Computed values

Sr₂NH (strontium nitride hydride) in Fd3̄m (fixed Sr₂NF cell) was studied in r2SCAN+D3(BJ), where its electron effective mass m* equals 0.71 m_0.

AgAsSe3F6 in C2/m was studied in r2SCAN+rVV10, where its electron effective mass m* equals 1.60 m_0.

CsNa₂TcO₄ in I4̄2m was studied in DFT-r2SCAN, where its electron effective mass m* equals 2.80 m_0.

Ba₂TaO₃N in Immm was studied in DFT-r2SCAN, where its electron effective mass m* equals 0.31 m_0.

Within DFT-r2SCAN, Li₈TaNb₇O₂₄ in R3 is found to have an electron effective mass m* of 2.50 m_0.

Within MGGAC, Al₂SSe₂ in I4₁md (-3.6% axial strain in the [110] direction) is found to have an electron effective mass m* of 0.46 m_0.

SnICl in Pnma (carriers: electrons) was studied in HSE06 with spin-orbit coupling where it matters, over all directions, where its electron effective mass m* equals 0.52 m_0.

C₁₆H₁₁BrO in P1 was studied in r2SCAN+rVV10 (remark: doubtful), where its electron effective mass m* equals 5.07 m_0.

Rb4SSe in P4/mmm was studied in DFT (LDA), where its electron effective mass m* equals 0.31 m_0.

Within DFT-r2SCAN, CsAg₂F₆ in R3̄ is found to have an electron effective mass m* of 3.60 m_0.

LuGaO3 in P63cm was studied in HSE06 with spin-orbit coupling where it matters, over all directions, where its electron effective mass m* equals 0.38 m_0.

K₄Ac₃PuS₈ in R3̄m was studied in r2SCAN+rVV10, where its electron effective mass m* equals 12.00 m_0.